{"formula": "hexagonal ZrSiO4", "sg": "P63mc", "xc": "rigid-ion Morse (force field)", "volume of the conventional unit cell [Å³]": 292.5, "number of formula units Z": 2, "volume per atom [Å³]": 24.37}
{"formula": "LaMo2Sn2C", "sg": "P4/mmm", "xc": "vdW-DF3-opt2", "volume of the conventional unit cell [Å³]": 115.6, "number of atoms in the cell": 6}
{"formula": "Cd3STe2", "sg": "Cm", "xc": "PET-OMat-S (machine-learned potential)", "volume of the conventional unit cell (24 atoms) [Å³]": 784.8}
{"formula": "orthorhombic CsCoS2", "sg": "Immm", "xc": "PBEsol", "volume of the conventional unit cell (16 atoms) [Å³]": 412.3, "volume per atom [Å³]": 25.77}
{"formula": "tetragonal Sr4GeS5", "sg": "I4", "xc": "HSE12s", "volume of the conventional unit cell [Å³]": 528.5, "number of formula units Z": 2}
{"formula": "orthorhombic Li10BaMg2", "sg": "Fmmm", "xc": "r2SCAN+rVV10", "volume of the conventional unit cell [Å³]": 1310, "number of atoms in the cell": 52}
{"formula": "orthorhombic ZnGeN2", "xc": "PBE+D3+U", "volume of the conventional unit cell (16 atoms) [Å³]": 178.5, "volume per atom [Å³]": 11.15}
{"formula": "Sc2MoB6", "sg": "P6/mmm", "xc": "r2SCAN+rVV10", "volume of the conventional unit cell (Z = 1) [Å³]": 83.99}
{"formula": "pyrite-type SnO2", "sg": "Pa-3", "xc": "r²SCAN", "volume of the conventional unit cell (12 atoms) [Å³]": 132.5}
{"formula": "monoclinic Ba3AuZn3", "sg": "C2/m", "xc": "r²SCAN", "volume of the conventional unit cell (Z = 4) [Å³]": 880.3}
{"formula": "tetragonal RhIrAl2", "sg": "P4/mmm", "xc": "PBE", "volume of the conventional unit cell [Å³]": 54.75, "number of formula units Z": 1}
{"formula": "trigonal SiAs4S7", "sg": "P-3m1", "xc": "HSE06+D3", "volume of the conventional unit cell (Z = 1) [Å³]": 225.1}
{"formula": "monoclinic BaYBS4", "sg": "C2/m", "xc": "HSE06", "volume of the conventional unit cell [Å³]": 646.3, "number of atoms in the cell": 28, "volume per atom [Å³]": 23.08}
{"formula": "hexagonal ThMnCo4", "sg": "P-6m2", "xc": "r²SCAN", "volume of the conventional unit cell (Z = 1) [Å³]": 88.32, "volume per atom [Å³]": 14.72}
{"formula": "T2-MgAl2C2", "xc": "r2SCAN+rVV10", "volume of the conventional unit cell (Z = 1) [Å³]": 56.75}
{"formula": "γ-TiH", "sg": "P42/mmc", "xc": "PBE", "volume of the conventional unit cell (Z = 2) [Å³]": 39.91}